r2SCAN+rVV10 predicts that LaSnTe [I4/mmm] has a states at the Fermi level per eV per atom of its element (La 5d) of 0.61, a states at the Fermi level per eV per atom of its element (La 4f) of 0.083, a states at the Fermi level per eV per atom of its element (Sn 5s) of 0.039, a states at the Fermi level per eV per atom of its element (Sn 5p) of 0.80, a states at the Fermi level per eV per atom of its element (Te 5s) of 0.003 and a states at the Fermi level per eV per atom of its element (Te 5p) of 0.22.

r2SCAN gives Ru3 Ta2 V1 [Cmmm] a states at the Fermi level per eV per atom of its element (Ta 5d) of 0.81, a states at the Fermi level per eV per atom of its element (V 3d) of 1.41 and a states at the Fermi level per eV per atom of its element (Ru 4d) of 0.62.

r2SCAN gives Nb1 Pd1 W1 [P4/nmm] a states at the Fermi level per eV per atom of its element (Nb 4d) of 0.76, a states at the Fermi level per eV per atom of its element (W 5d) of 0.28 and a states at the Fermi level per eV per atom of its element (Pd 4d) of 0.19.

r2SCAN predicts that SrPtGa6 [P4/mmm] has a states at the Fermi level per eV per atom of its element (Sr 4d) of 0.23, a states at the Fermi level per eV per atom of its element (Pt 5d) of 0.12, a states at the Fermi level per eV per atom of its element (Ga 4s) of 0.042 and a states at the Fermi level per eV per atom of its element (Ga 4p) of 0.23.

r2SCAN predicts that Ca2 La1 Ni3 Pt6 [R3̄m] has a states at the Fermi level per eV per atom of its element (Ca 3d) of 0.15, a states at the Fermi level per eV per atom of its element (La 5d) of 0.38, a states at the Fermi level per eV per atom of its element (La 4f) of 0.060, a states at the Fermi level per eV per atom of its element (Ni 3d) of 0.74 and a states at the Fermi level per eV per atom of its element (Pt 5d) of 0.43.

r2SCAN gives La5 S6 Y1 [C2/m] a states at the Fermi level per eV per atom of its element (La 5d) of 0.86, a states at the Fermi level per eV per atom of its element (La 4f) of 0.22, a states at the Fermi level per eV per atom of its element (Y 4d) of 0.77 and a states at the Fermi level per eV per atom of its element (S 3p) of 0.068.

r2SCAN predicts that Cu2 Mg1 Sr6 [Immm] has a states at the Fermi level per eV per atom of its element (Sr 4d) of 0.92 and a states at the Fermi level per eV per atom of its element (Cu 3d) of 0.048.

r2SCAN+rVV10 predicts that Bi1 Cu1 Se3 [C2/m] has a states at the Fermi level per eV per atom of its element (Bi 6s) of 0.014, a states at the Fermi level per eV per atom of its element (Bi 6p) of 0.14, a states at the Fermi level per eV per atom of its element (Cu 3d) of 0.33 and a states at the Fermi level per eV per atom of its element (Se 4p) of 0.33.

r2SCAN predicts that As2 Ba1 O1 Zr2 [P4/mmm] has a states at the Fermi level per eV per atom of its element (Ba 5d) of 0.19, a states at the Fermi level per eV per atom of its element (Zr 4d) of 0.86, a states at the Fermi level per eV per atom of its element (As 4s) of 0.011, a states at the Fermi level per eV per atom of its element (As 4p) of 0.15 and a states at the Fermi level per eV per atom of its element (O 2p) of 0.059.

r2SCAN gives Ag1 Sn1 Ti1 [P6₃/mmc] a states at the Fermi level per eV per atom of its element (Ti 3d) of 1.07, a states at the Fermi level per eV per atom of its element (Ag 4d) of 0.051, a states at the Fermi level per eV per atom of its element (Sn 5s) of 0.009 and a states at the Fermi level per eV per atom of its element (Sn 5p) of 0.13.

r2SCAN+rVV10 gives Ba1 Eu1 Mn1 S3 [Cmcm] a states at the Fermi level per eV per atom of its element (Ba 5d) of 0.018, a states at the Fermi level per eV per atom of its element (Eu 5d) of 0.045, a states at the Fermi level per eV per atom of its element (Eu 4f) of 1.27, a states at the Fermi level per eV per atom of its element (Mn 3d) of 0.057 and a states at the Fermi level per eV per atom of its element (S 3p) of 0.009.

r2SCAN gives Ta2Ni2Ru [P4/mbm] a states at the Fermi level per eV per atom of its element (Ta 5d) of 0.63, a states at the Fermi level per eV per atom of its element (Ni 3d) of 0.37 and a states at the Fermi level per eV per atom of its element (Ru 4d) of 0.52.